When Ru3CoNi2 in Pmmm is calculated with optPBE-vdW (remark: another spin order may be lower), the total spin moment per formula unit is 1.44 μB.

We ran DFT-PBEsol on YFe₂SiGe in No. 107 (remark: doubtful) and found that its total spin moment per formula unit is 0.15 μB.

When MnIr₈ in No. 139 is calculated with DFT-HSE06, the total spin moment per formula unit is 0.70 μB.

When YCo in R-3m is calculated with DFT-r2SCAN, the total spin moment per formula unit is 0.00 μB.

When Th₂VN₃ in No. 71 is calculated with DFT-r2SCAN, the total spin moment per formula unit is 0.00 μB.

We ran mBEEF on C4H12Br4FeAs in F-43m (remark: another spin order may be lower) and found that its total spin moment per formula unit is 5.00 μB.

When Ti₂Mo₃Al₅ in No. 166 is calculated with DFT-r2SCAN, the total spin moment per formula unit is 3.04 μB.

When Gd₃ScO in No. 221 is calculated with optB86b-vdW+U (remark: not the ground state), the total spin moment per formula unit is 22.10 μB.